When La3Te2S [P-3m1] (4 GPa) is calculated with DFT-PBEsol (remark: doubtful: two programs disagree under PBEsol), the Drude plasma energy (mean over directions) is 3.983 eV and the Drude plasma energy (along c) is 4.156 eV.